DFT results

Hf2In2O7 (space group C2/m) by GGA-PBE → volume of the conventional unit cell 341.6 Å³, number of atoms in the cell 22
AsPSb2Sc4 (space group P2/m) by r²SCAN → conventional cell volume 179.6 Å³, number of formula units Z 1
Ge4S2SeTe (space group C2/m) by DFT-LDA → cell volume 340.5 Å³, number of formula units Z 2, volume per atom 21.28 Å³
HfSi4Ta3 (space group Pmm2) by PET-OMAD-S (machine-learned potential) → unit cell volume (8 atoms) 128.5 Å³
Hf4N3Tl2 (space group P-3m1) by r²SCAN → cell volume (Z = 1) 142.2 Å³
Ba5Zn3O (space group P4/nmm) by r2SCAN+rVV10 → conventional cell volume (Z = 2) 582.1 Å³, volume per atom 32.34 Å³
magnesium zirconate (space group I4/mcm) by r²SCAN → unit cell volume 249.3 Å³, number of formula units Z 4
AgCo7Ni2 (space group P3m1) by GGA-PBEsol → unit cell volume 110.6 Å³, number of atoms in the cell 10, volume per atom 11.06 Å³